First-principles data

Compound, Space group, System, Method, Remark, Result, expt.
Cu₆IrO₈Br, "Fm3̄m, no. 225", -, r2SCAN, -, energy above hull 0.0 meV/atom; cohesive energy 4.18 eV/atom; density 6.96 g/cm³; formation energy with spin-orbit coupling -0.780 eV/atom, -
Ba₅Bi₃, "P6₃/mcm, no. 193", -, r2SCAN+rVV10, -, mean linear thermal expansion at 300 K 18.7 ppm/K; fully quasi harmonic thermal expansion at 300 K 22.0 ppm/K; electrons part of thermal expansion 0.1 ppm/K; mean Gruneisen parameter at 300 K 1.50; thermal pressure at 300 K 1.4 MPa/K; zero point swelling 0.24 % of volume, -
Sr₃NiIn₃Ge₂, "P6̄2m, no. 189", -, r2SCAN, -, resistivity times mean free path along worst axis 37.5 ×10⁻¹⁶ Ω m², -
Ca₈Zn₂In, "Imm2, no. 44", -, r2SCAN, -, states at the Fermi level 0.63 per eV per atom, -
TlPb₂LaBr₈, "P2/m, no. 10", -, r2SCAN+rVV10, -, formation energy -1.4 eV/atom, -
P63/mmc Hf(10-10) on Fm-3m LaSb(100), -, -, r2SCAN+rVV10, -, work of separation 2.07 J/m²; shortest distance across 3.00 Å; contact potential 0.0883 eV, -
Ta₁₄AuS₂, "R3̄, no. 148", -, r2SCAN, -, mean Bader charge (Ta) 0.37 e; mean Bader charge (Au) -1.87 e; mean Bader charge (S) -1.64 e, -
(110) AgGaTeSe surface, "I2₁2₁2₁, no. 24", "Se termination above AgGa, from the bulk band edges", r2SCAN+rVV10, -, surface electron affinity 4.7 eV, -
TaRuAs, "P6̄m2, no. 187", -, r2SCAN, -, quadrupole coupling size (Ru) 11.2 MHz; highest NQR line (Ru) 3.35 MHz; field gradient Vzz (As) 10.2 ×10²¹ V/m²; field gradient's asymmetry (As) 0.00; quadrupole coupling size (As) 76.8 MHz; highest NQR line (As) 38.4 MHz, -
BaCu₂Ga, "P6₃/mmc, no. 194", -, r2SCAN, -, states at the Fermi level per eV per atom of its element (Ba 5d) 0.67; states at the Fermi level per eV per atom of its element (Cu 3d) 0.13; states at the Fermi level per eV per atom of its element (Ga 4s) 0.039; states at the Fermi level per eV per atom of its element (Ga 4p) 0.70, -
Zr₆AuSn, "Pm3̄, no. 200", "neutral Zr vacancy (V_{Zr}), 32 atoms per supercell", r2SCAN, -, density of states within about 0.4 eV of the Fermi level 0.930 states/eV per atom, -
CsPuS₂, "R3̄m, no. 166", -, r2SCAN+rVV10, -, volume 30 Å³/atom, -
beta-HfMo2O8, C2/c, Nb on Hf's site, r2SCAN with HSE06 band edges, further charges may be stable, unpaired electrons (charge +1) 0.00; unpaired electrons (charge 0) 1, -
Sc₂Zr₄C₃S₃, "C2/c, no. 15", -, HSE06, -, calculated band gap 0.0 eV, -
Ca₂MoO₅, "C2, no. 5", -, r2SCAN, without LO-TO splitting, highest zone-center phonon frequency 818 cm-1, -
V₂MoNi, "P4/mmm, no. 123", external pressure of 6 GPa, HSE06, -, density of states within about 0.2 eV of the Fermi level 0.890 states/eV per atom; mean Fermi velocity 2.917 10⁵ m/s, -
Zr₂O, "P3̄m1, no. 164", -, r2SCAN, -, resistivity times mean free path along worst axis 24.9 ×10⁻¹⁶ Ω m², -
ZrCuSiAs, "P4/nmm, no. 129", -, r2SCAN with spin–orbit coupling, "The undoped crystal's own electrons and holes change the coefficient by 10 μV/K or more up to 10²¹ per cm³ at 300 K, up to 10²¹ at 600 K and up to 10²¹ at 900 K, and the second set's often at heavier doping and lower temperature too. Those values, of which some even have their sign reversed, hang on the overlap, and on giving electrons and holes the same relaxation time. r2SCAN can close a real gap. HSE06 gives these bands no gap", "undoped conductivity over relaxation time (a, 300 K) 290 ×10¹⁸ per Ω m s; undoped conductivity over relaxation time (a, 600 K) 290 ×10¹⁸ per Ω m s; undoped conductivity over relaxation time (a, 900 K) 280 ×10¹⁸ per Ω m s; undoped conductivity over relaxation time (c, 300 K) 87 ×10¹⁸ per Ω m s; undoped conductivity over relaxation time (c, 600 K) 88 ×10¹⁸ per Ω m s; undoped conductivity over relaxation time (c, 900 K) 90 ×10¹⁸ per Ω m s", -
Ba₂Mg₆Al, "C2/m, no. 12", -, r2SCAN, -, unscreened plasma energy of free electrons 3.37 eV; least unscreened plasma energy over polarisations 3.29 eV; lowest plasmon 9.58 eV; plasmonic quality −ε1/ε2 at 633 nm 0.60; sunlight absorbed by an opaque piece 31 %; daylight through a 10 nm film 28 %, -
LaAlS₃, "Pm3̄m, no. 221", -, r2SCAN, -, volume 20 Å³/atom, -
Pd7Pt2Ga2, Imm2, -, r2SCAN, -, mean interband ε2 from 800 to 2500 nm 58, -
Sr₃W₂O₉, "C2/c, no. 15", Ni at an interstitial site (Niᵢ), "r2SCAN, against HSE06's band edges", -, "defect's donor level, below the conduction-band bottom 0.82 eV; defect's deepest level, from the nearer band edge 1.90 eV", -
(201̄) Sr₃Pd₂Sn₄ surface, "C2/m, no. 12", "Sr termination above Pd and, on the other side, Pd termination above Sr", r2SCAN, -, mean surface energy 0.81 J/m²; mean tensile surface stress averaged over directions 0.3 N/m, -
Ir3Si5, P21/c, -, r2SCAN, -, energy above hull 0.0 meV/atom; cohesive energy 6.25 eV/atom; density 10.07 g/cm³; formation energy with spin-orbit coupling -0.652 eV/atom, density 10.17 g/cm³ (monoclinic)